Simulation summary

orthorhombic HfCuSi in #62
functional: DFT-r2SCAN
unit cell volume (Z = 4): 179.8 Å³

CoSi in C2/m
functional: DFT-PBEsol
volume of the conventional unit cell: 184.0 Å³
number of formula units Z: 8
volume per atom: 11.50 Å³

Ti2NbIn in Cmcm
functional: DFT-r2SCAN
unit cell volume (16 atoms): 289.5 Å³

tetragonal Tl2MgO4 in #91
functional: DFT-HSE06
cell volume V: 377.7 Å³
number of atoms in the cell: 28
volume per atom: 13.49 Å³

BaPt4Bi12 in Im-3
functional: r2SCAN+rVV10
conventional cell volume (34 atoms): 984.6 Å³

tetragonal Y2MnPd4As3 in #115
functional: DFT-PBEsol
unit cell volume: 178.6 Å³
number of formula units Z: 1

NbIrCo4 in F-43m
functional: r2SCAN+rVV10
unit-cell volume: 294.6 Å³
number of atoms in the cell: 24

tetragonal Pd5Cu in #123
functional: PET-OMAD-S (machine-learned potential)
conventional cell volume (Z = 1): 84.16 Å³
volume per atom: 14.03 Å³

trigonal MgZnO2 in #156
functional: DFT-r2SCAN
unit cell volume: 47.26 Å³
number of formula units Z: 1
volume per atom: 11.81 Å³

tetragonal TiIrO4 in #113
functional: DFT-r2SCAN
cell volume (Z = 2): 126.8 Å³
volume per atom: 10.57 Å³

monoclinic Ti5B3Si2 in #12
functional: PET-MAD-S 1.6 (machine-learned potential)
volume of the conventional unit cell: 268.3 Å³
number of formula units Z: 2
volume per atom: 13.41 Å³

fluorite neptunium(IV) oxide
functional: r2SCAN+U
unit cell volume (12 atoms): 160.9 Å³

YGa3Te4 in I422
functional: DFT-r2SCAN
unit cell volume: 431.8 Å³
number of atoms in the cell: 16

cubic AuSn2 in #225
functional: DFT-PBEsol
conventional cell volume (Z = 4): 297.4 Å³

trigonal ScAu2MnO4 in #164
functional: DFT-PBE
unit cell volume: 108.0 Å³
number of atoms in the cell: 8

hexagonal platinum(IV) sulfide in #186
functional: HSE06+D3(BJ)
cell volume: 107.7 Å³
number of atoms in the cell: 6

KHg(NO3)Cl2 in P63/mmc
functional: r2SCAN+rVV10
volume of the unit cell (16 atoms): 303.7 Å³
volume per atom: 18.98 Å³

Nb2CAs MAX phase in #194
functional: r2SCANh
unit cell volume: 114.1 Å³
number of formula units Z: 2

trigonal La2LuSe3 in #164
functional: r2SCAN+rVV10
volume of the unit cell (6 atoms): 155.3 Å³
volume per atom: 25.88 Å³

monoclinic CdHg3SSe3 in #6
functional: r2SCAN-L
unit cell volume: 233.8 Å³
number of formula units Z: 1

trigonal cadmium metaarsenate in #162
functional: DFT-r2SCAN
volume of the unit cell (9 atoms): 99.72 Å³

rhombohedral GdLaO2 in #166
functional: PET-OMat-S (machine-learned potential)
unit cell volume (hexagonal axes, 12 atoms): 192.8 Å³

IrNi3GeSi3 in Pm
functional: DFT-PBE
unit cell volume (8 atoms): 105.9 Å³

NbTa2O6 in P-3m1
functional: DFT-r2SCAN
unit-cell volume: 91.60 Å³
number of atoms in the cell: 9

trigonal RbGaBiH in #156
functional: optB88-vdW
unit cell volume: 113.3 Å³
number of atoms in the cell: 4

trigonal Pt2Ag in #164
functional: optB86b-vdW
unit cell volume: 47.34 Å³
number of atoms in the cell: 3
volume per atom: 15.78 Å³

tetragonal KAgTe in #129
functional: DFT-PBE
conventional cell volume (Z = 2): 188.9 Å³

orthorhombic MgZnS2 in #31
functional: DFT-r2SCAN
volume of the unit cell: 175.5 Å³
number of formula units Z: 2
volume per atom: 21.94 Å³

orthorhombic Y4PdGa3 in #25
functional: DFT-r2SCAN
cell volume V (8 atoms): 188.5 Å³

Na2BrCl in P4/mmm
functional: DFT-r2SCAN
cell volume: 96.47 Å³
number of atoms in the cell: 4

SrRhCoAs2 in I-4m2
functional: PET-OMat-S (machine-learned potential)
cell volume V: 194.2 Å³
number of formula units Z: 2

GaAl6As7 in R3m
functional: MACE-MPA-0+D3(BJ) (machine-learned potential)
volume of the conventional unit cell (hexagonal axes): 956.8 Å³
number of atoms in the cell: 42